First-principles data

DFT-LDA gives Ga2Rb2Br5Cl (P1) a unit cell volume of 322.6 Å³ and a number of formula units Z of 1. GGA-PBEsol gives GaCuAg2F6 (C2/m) a conventional cell volume (20 atoms) of 269.8 Å³ and a volume per atom of 13.49 Å³. DFT-LDA predicts that CaCdAl8O14 (C2) has a cell volume of 577.0 Å³, a number of atoms in the cell of 48 and a volume per atom of 12.02 Å³. PBE+D3(BJ) predicts that Mo4Se5Te3 (P3m1) has a conventional cell volume of 255.8 Å³ and a number of formula units Z of 1. OFR2 predicts that Zn2PdY3 (P-3m1) has a unit cell volume (6 atoms) of 129.0 Å³. r2SCAN meta-GGA predicts that Ag3AsS4 (I-42m) has a unit cell volume of 362.8 Å³ and a number of atoms in the cell of 16. GGA-PBEsol gives AgW3 (Cmmm) a conventional cell volume of 127.1 Å³, a number of formula units Z of 2 and a volume per atom of 15.88 Å³. GGA-PBEsol gives Ba4PI5 (Immm) a unit-cell volume of 880.2 Å³ and a number of atoms in the cell of 20. GGA-PBEsol gives Ba2CoN2 (C2/m) a volume of the unit cell (20 atoms) of 388.4 Å³. r2SCAN+U predicts that Ni2CuNaF8 (Cmmm) has a volume of the conventional unit cell (Z = 2) of 272.6 Å³. r2SCAN meta-GGA predicts that B4As3P (P-43m) has a unit cell volume (Z = 1) of 105.2 Å³. r2SCAN meta-GGA gives YPO4 (Cmcm) a unit cell volume of 290.4 Å³, a number of atoms in the cell of 24 and a volume per atom of 12.10 Å³. r2SCAN meta-GGA gives Al3MgY2 (R-3m) a cell volume V (hexagonal axes, 54 atoms) of 1153 Å³. r2SCAN+rVV10 gives scheelite-type ZrGeO4 a volume of the conventional unit cell (24 atoms) of 249.8 Å³ and a volume per atom of 10.41 Å³. PET-MAD-S 1.6 (machine-learned potential) gives SbTeSe (C2/m) a unit cell volume (Z = 4) of 407.2 Å³. r2SCAN meta-GGA gives Pt3NiCa2Si4 (P-4m2) a volume of the unit cell (10 atoms) of 168.7 Å³. r2SCAN meta-GGA gives BiRuTe (P21/c) a unit cell volume of 283.3 Å³ and a number of atoms in the cell of 12. GGA-PBEsol predicts that Ge2N2O (Cmc21) has a volume of the conventional unit cell of 279.4 Å³ and a number of formula units Z of 4. PET-MAD-S 1.6 (machine-learned potential) predicts that RbK3Cl4F4 (Amm2) has a volume of the conventional unit cell of 544.4 Å³ and a number of formula units Z of 2. rev-vdW-DF2 gives Pt2TiSe6 (C2/m) a volume of the unit cell of 404.9 Å³ and a number of formula units Z of 2. r2SCAN meta-GGA gives Na3Li2InO4 (C2) a cell volume V of 280.3 Å³ and a number of atoms in the cell of 20. r2SCAN meta-GGA gives Co2Hf3Si4 (C2/m) a unit cell volume (Z = 2) of 266.0 Å³ and a volume per atom of 14.78 Å³. PET-OMat-S (machine-learned potential) predicts that Pd4NiCo5Fe2 (Cm) has a volume of the unit cell of 304.5 Å³ and a number of formula units Z of 2. vdW-DF-cx gives GeO2 (P6422) a volume of the conventional unit cell of 148.4 Å³ and a number of formula units Z of 3. GGA-PBEsol predicts that NiSn3N (Cmcm) has a unit cell volume of 341.2 Å³ and a number of atoms in the cell of 20. DFT-LDA predicts that InNb2C MAX phase has a unit cell volume of 120.5 Å³ and a number of formula units Z of 2. N12 predicts that TiZrMg2O6 (R3) has a conventional cell volume (hexagonal axes) of 634.6 Å³ and a number of formula units Z of 6. r2SCAN meta-GGA gives Zn2SnS3 (Pnma) a cell volume (Z = 4) of 523.4 Å³. PET-OMat-S (machine-learned potential) predicts that Ca2RuPtO6 (C2/m) has a unit cell volume (Z = 2) of 232.7 Å³. HSEsol+SOC predicts that ZnGePAs (Cc) has a volume of the unit cell (16 atoms) of 332.7 Å³. DFT-LDA predicts that Pb4SnS3Te2 (I4mm) has a volume of the unit cell (20 atoms) of 558.1 Å³ and a volume per atom of 27.90 Å³. r2SCAN meta-GGA gives Rb2BO3H (Pnma) a conventional cell volume (28 atoms) of 452.2 Å³.